First-principles data

| compound | symmetry | theory | result |
|---|---|---|---|
| monoclinic Dy$_2$PdGe | P2$_1$/m, No. 11 | DFT-r2SCAN | cell volume V (Z = 2) 181.8 Å³ |
| cubic MgZnSc$_4$Se$_8$ | F$\bar{4}$3m, No. 216 | DFT-PBEsol | cell volume V 1329 Å³; number of atoms in the cell 56 |
| KNaLiVSe4 | I-4 | r²SCAN+D3(BJ) | cell volume V 424.5 Å³; number of formula units Z 2 |
| tetragonal AgO$_4$I | I$\bar{4}$2m, No. 121 | DFT-PBE | cell volume V 205.5 Å³; number of formula units Z 2 |
| MgZnS2 | P-4m2 | DFT-HSE06 | cell volume V 85.07 Å³; number of formula units Z 1 |
| monoclinic PdPt$_2$Au | P2/m, No. 10 | DFT-r2SCAN | cell volume V (4 atoms) 62.72 Å³ |
| VC | Immm | PET-MAD-S 1.6 (machine-learned potential) | cell volume V 35.59 Å³; number of formula units Z 2 |
| tetragonal Sr$_2$HfZrO$_6$ | P4/mbm, No. 127 | DFT-PBE | cell volume V 282.2 Å³; number of formula units Z 2 |
| monoclinic MnCoSi$_2$ | C2/m, No. 12 | DFT-HSE06 | cell volume V 81.27 Å³; number of atoms in the cell 8 |
| Ta3Sb2 | R-3m | MACE-MPA-0 (machine-learned potential) | cell volume V (hexagonal axes) 618.9 Å³; number of atoms in the cell 30 |
| cubic TiCu$_4$Cd | F$\bar{4}$3m, No. 216 | DFT-HSE06 | cell volume V 333.0 Å³; number of formula units Z 4; volume per atom 13.88 Å³ |
| Zn2SnS4 | I-4 | DFT-HSE06 | cell volume V (14 atoms) 318.2 Å³ |
| orthorhombic Nd$_2$NiSn | Cmcm, No. 63 | DFT-PBEsol | cell volume V 381.9 Å³; number of atoms in the cell 16 |
| monoclinic Al$_3$In$_2$GaN$_2$As$_4$ | Cm, No. 8 | PET-OMAD-S (machine-learned potential) | cell volume V (24 atoms) 472.9 Å³; volume per atom 19.70 Å³ |
| orthorhombic TiNbGe$_2$Si$_2$ | F222, No. 22 | DFT-PBEsol | cell volume V 356.8 Å³; number of atoms in the cell 24; volume per atom 14.87 Å³ |
| tetragonal Ba$_2$Sr$_2$Nb$_3$O$_{10}$ | I4/mmm, No. 139 | r²SCAN+rVV10 | cell volume V 477.0 Å³; number of atoms in the cell 34; volume per atom 14.03 Å³ |
| Rb2Ag2ThO4 | C2/m | r²SCAN+D4 | cell volume V (Z = 2) 347.7 Å³ |
| cubic Li$_8$Be$_4$Sn$_3$Ge | P$\bar{4}$3m, No. 215 | DFT (LDA) | cell volume V 214.6 Å³; number of atoms in the cell 16; volume per atom 13.41 Å³ |
| monoclinic AuBr$_2$Cl | P2$_1$/c, No. 14 | r²SCAN+rVV10 | cell volume V (16 atoms) 466.1 Å³ |
| tetragonal MoAs | I4$_1$md, No. 109 | MACE-MPA-0 (machine-learned potential) | cell volume V (Z = 4) 127.2 Å³ |
| tetragonal PtSe | P4$_2$/mmc, No. 131 | MACE-MPA-0 (machine-learned potential) | cell volume V (4 atoms) 88.95 Å³ |
| monoclinic VO$_2$Te | C2/m, No. 12 | r²SCAN+U | cell volume V 112.4 Å³; number of atoms in the cell 8 |
| tetragonal HfNi$_2$Si$_2$ | I4/mmm, No. 139 | DFT-PBE | cell volume V 136.4 Å³; number of atoms in the cell 10 |
| CrVO4-type InVO$_4$ | - | PBE+U | cell volume V (24 atoms) 343.7 Å³ |